DFT results

[revPBE+D3] marcasite-type RuAs₂: volume of the unit cell (6 atoms) = 97.98 Å³, volume per atom = 16.33 Å³